DFT results

formula & symmetry & system & method & remark & highest optical phonon frequency at Γ [cm-1] \\
\hline
GaAl2BAs4 & Pmm2 & - & PET-OMat-S (machine-learned potential) & without LO-TO splitting & 574 \\
Ti2SnPtS8 & P3m1 & - & r2SCAN+rVV10 & without LO-TO splitting & 387 \\
Fr3CsPt2H4 & Amm2 & - & DFT-r2SCAN & without LO-TO splitting & 1983 \\
CuAu-ordered In0.5Ga0.5Sb & - & - & r2SCAN+rVV10 & without LO-TO splitting & 208 \\
ordered Sc0.5In0.25Al0.25N & Pm & under uniaxial strain of -1% in the [010] direction & DFT-PBEsol & without LO-TO splitting & 669 \\
Sr2ScAgO6 & Fm-3m & - & MACE-MPA-0 (machine-learned potential) & without LO-TO splitting & 649 \\
Y2AlSi2 & Immm & - & HISS & without LO-TO splitting & 403 \\
Ti3Ni2Ga & P4/mmm & - & DFT-PBEsol & without LO-TO splitting & 276 \\
BeHg3S4 & P-43m & - & PET-MAD-S 1.6 (machine-learned potential) & without LO-TO splitting & 482 \\
Zr2PdNi3Al2 & P3m1 & - & DFT-PBEsol & without LO-TO splitting & 349 \\
In3AlS6 & Cm & on the lattice of In3AlSe6 & r2SCAN+D3(BJ) & without LO-TO splitting & 544 \\
CoFe7 & Fm-3m & - & PET-OMat-S (machine-learned potential) & without LO-TO splitting & 256 \\
CuGeON & Pmc21 & - & DFT-r2SCAN & without LO-TO splitting & 903 \\
Sr2Sc3InO8 & Cm & (100) plane strained biaxially by +1.5% & DFT-r2SCAN & without LO-TO splitting & 640 \\
La3FeGaS7 & P63 & - & DFT-r2SCAN & without LO-TO splitting & 378 \\
SrMg3SnN4 & Cm & +2.25% biaxial strain in the (001) plane & DFT-PBEsol & without LO-TO splitting & 697 \\